With r²SCAN, we obtain for CsLiTl2O4 (P2/m) a volume of the unit cell of 249.3 Å³ and a number of atoms in the cell of 16.

With PBEsol, we obtain for InGaO3 (R-3) a cell volume V (hexagonal axes) of 333.7 Å³ and a number of atoms in the cell of 30.

With r2SCAN+rVV10, we obtain for As4O5Cl2 (P2_1/c) a conventional cell volume of 428.8 Å³ and a number of atoms in the cell of 22.

Calculations on Al5P3As2 (Imm2) with optB88-vdW yield a unit-cell volume of 436.0 Å³, a number of formula units Z of 2 and a volume per atom of 21.80 Å³.

Calculations on RbSbCl4 (P2_1/c) with r2SCAN+rVV10 yield a unit cell volume of 702.7 Å³, a number of atoms in the cell of 24 and a volume per atom of 29.28 Å³.

Calculations on TiCuZnAl (Pmmm) with PBEsol yield a cell volume V (Z = 1) of 56.09 Å³.

With r2SCAN+rVV10, we obtain for imiterite (Ag2HgS2) (P21/c) a unit cell volume (10 atoms) of 202.4 Å³.

With PET-MAD-S 1.6 (machine-learned potential), we obtain for Ni2In-type Mg2Si a cell volume V (Z = 2) of 114.9 Å³ and a volume per atom of 19.16 Å³.

With SevenNet-l3i5 (machine-learned potential), we obtain for CsKPdI2Cl2 (P2/m) a cell volume (Z = 1) of 278.9 Å³.

With PET-OMat-S (machine-learned potential), we obtain for Ti2InN (R-3m) a unit cell volume (hexagonal axes, Z = 3) of 175.9 Å³ and a volume per atom of 14.66 Å³.

With LAK, we obtain for CdBe3S3Se (Amm2) a cell volume V of 293.4 Å³ and a number of atoms in the cell of 16.

With PBE, we obtain for DyNi4P2 (P4_2/mnm) a volume of the conventional unit cell (14 atoms) of 181.9 Å³ and a volume per atom of 12.99 Å³.

Calculations on Y2NiZn (P4/mmm) with PBEsol yield a conventional cell volume (Z = 1) of 80.49 Å³.

Calculations on Mo3WCr2Pd2N2 (Fmmm) with r²SCAN (remark: doubtful) yield a unit cell volume of 529.3 Å³ and a number of atoms in the cell of 40.

Calculations on MgSiTeO6 (P4_2nm) with r²SCAN yield a volume of the conventional unit cell of 174.1 Å³ and a number of atoms in the cell of 18.

Calculations on Rb2PdF6 (Fm-3m) with PBEsol yield a cell volume (36 atoms) of 627.0 Å³.

With Stillinger-Weber (force field), we obtain for Cd3Zn3S2Te3Se (Pm) a conventional cell volume (Z = 1) of 322.3 Å³ and a volume per atom of 26.86 Å³.

With LDA, we obtain for InSb2S4Cl (C2/m) a volume of the unit cell (Z = 4) of 730.6 Å³.

With r²SCAN, we obtain for cubic perovskite BaNbO3 a unit cell volume of 68.92 Å³ and a number of atoms in the cell of 5.

Calculations on ScCu2Zn (Fm-3m) with r²SCAN yield a unit cell volume (16 atoms) of 231.7 Å³.

Calculations on MgCdGe2As4 (I-4) with PET-OMat-S (machine-learned potential) yield a cell volume of 415.2 Å³ and a number of atoms in the cell of 16.

With LDA, we obtain for CaZnSi (P4/nmm) a cell volume of 113.6 Å³ and a number of atoms in the cell of 6.

With r2SCAN+D3(BJ), we obtain for Te2As2S (R-3m) a unit cell volume (hexagonal axes, 15 atoms) of 380.9 Å³ and a volume per atom of 25.40 Å³.

With r²SCAN, we obtain for Th3ZrS4 (Cmmm) a unit-cell volume of 352.3 Å³ and a number of atoms in the cell of 16.